First-principles data

r2SCAN+rVV10, without spin-orbit coupling, over all directions gives orthorhombic O10 Sn3 Ti2 (Cmm2) a mean electron mass of 2.07 electron masses.